Q: What does r2SCAN meta-GGA give for amorphous Co79Ta11Fe10 (remark: a learned potential made the glass; some cells are partly ordered)?
A: The constant-volume specific heat (harmonic approximation, 500 K) is 0.337 J g⁻¹ K⁻¹ and the constant-volume specific heat (harmonic approximation, 600 K) is 0.340 J g⁻¹ K⁻¹.

Q: What does r2SCAN+rVV10 give for non-crystalline Ti0.42Te0.58O2 (remark: a learned potential made the glass)?
A: The constant-volume specific heat (harmonic approximation, 500 K) is 0.530 J g⁻¹ K⁻¹ and the constant-volume specific heat (harmonic approximation, 600 K) is 0.547 J g⁻¹ K⁻¹.

Task: estimate the r2SCAN+rVV10 result for non-crystalline silicon magnesium oxynitride (Mg/(Si+Mg) = 0.32, N/(N+O) = 0.48) (remark: a learned potential made the glass).
Answer: constant-volume specific heat (harmonic approximation, 100 K) 0.226 J g⁻¹ K⁻¹, constant-volume specific heat (harmonic approximation, 150 K) 0.393 J g⁻¹ K⁻¹, constant-volume specific heat (harmonic approximation, 200 K) 0.538 J g⁻¹ K⁻¹, constant-volume specific heat (harmonic approximation, 250 K) 0.659 J g⁻¹ K⁻¹, constant-volume specific heat (harmonic approximation, 300 K) 0.758 J g⁻¹ K⁻¹ and constant-volume specific heat (harmonic approximation, 400 K) 0.903 J g⁻¹ K⁻¹

Task: estimate the r2SCAN+rVV10 result for non-crystalline In0.79Mg0.21O1.4 (remark: a learned potential made the glass).
Answer: constant-volume specific heat (harmonic approximation, 100 K) 0.173 J g⁻¹ K⁻¹, constant-volume specific heat (harmonic approximation, 150 K) 0.257 J g⁻¹ K⁻¹, constant-volume specific heat (harmonic approximation, 200 K) 0.321 J g⁻¹ K⁻¹, constant-volume specific heat (harmonic approximation, 250 K) 0.368 J g⁻¹ K⁻¹, constant-volume specific heat (harmonic approximation, 300 K) 0.400 J g⁻¹ K⁻¹ and constant-volume specific heat (harmonic approximation, 400 K) 0.440 J g⁻¹ K⁻¹